At the r²SCAN+U level, orthorhombic Ba2 Cu1 O6 Te1 (space group No. 36) shows a K_0 of 94 GPa.

At the r2SCAN meta-GGA level, monoclinic N6 Sc5 Y1 (space group No. 12) shows an Y a-axis RMS displacement at 298 K of 0.052 Å, a √⟨u_b²⟩ of Y at 298 K of 0.052 Å, an rms displacement of Y along c at 298 K of 0.052 Å, a Sc a-axis RMS displacement at 298 K of 0.059 Å, a √⟨u_b²⟩ of Sc at 298 K of 0.059 Å and an rms displacement of Sc along c at 298 K of 0.059 Å.

According to r2SCAN meta-GGA, fcc Ac has a R(450 nm) of 63 %, a R(550 nm) of 57 %, a R(633 nm) of 61 % and a R(650 nm) of 63 %.

According to r²SCAN+U+rVV10, rhombohedral Br8 Fr3 Mn2 (space group No. 166) has a DOS at E_F with SOC of 0.54 per eV per atom.

According to r2SCAN meta-GGA, rhombohedral Al2 Cr3 Cu1 Se8 (space group No. 160) (at 600 kelvin) has an a-axis lattice thermal conductivity of 4.2 W/mK, a phonon thermal conductivity along b of 4.2 W/mK and a κ_lat (c axis) of 4.0 W/mK.

According to r²SCAN+rVV10 with HSE06 band edges, a vanadium-on-Cu substitution in tetragonal Al1 Cu1 Hg2 Se4 (space group No. 82) (remark: further charges may be stable) has a (2+/+) charge transition level above the VBM of 0.73 eV and a (2+/+) charge transition level below the CBM of 0.14 eV.

At the r2SCAN meta-GGA level, trigonal As2 C2 Ta1 V3 (space group No. 156) shows a volume of 12.4 Å³/atom.

According to HSEsol, trigonal Br3 Cs2 I3 Mo1 (space group No. 164) (-2% (0001) biaxial strain) has a net magnetic moment μ of 0.22 μB/atom.

At the r2SCAN meta-GGA level, orthorhombic Al1 Ga5 Sc6 (space group No. 71) shows a lightness in the CIE L*a*b* color space of 81, an a* value of 1, a colour coordinate b* of 2 and a CIELAB chroma C* of 2.

According to r2SCAN meta-GGA, monoclinic In2 La2 Zn1 (space group No. 12) has a rigidity modulus of 31.4 GPa, an elastic modulus of 78.8 GPa, a Poisson's ratio (μ) of 0.26, a calculated density of 6.72 g/cm^3, a modulus of hydrostatic compression of 53.6 GPa and a universal anisotropy index A^U of 0.34.

According to r²SCAN+rVV10, the (10-14) facet of rhombohedral C2 Sc1 Ta1 (space group No. 166) has a work function Φ of 4.26 eV.

According to r²SCAN+U, triclinic Fe1 O24 P6 Sb2 V3 (space group No. 1) has a N_v at 300 K of 6e+20 per cm³, a spacing between the uppermost valence band and the next one of like spin of 0.04 eV and an energy offset to the valence-band maximum of the other spin channel of 0.18 eV.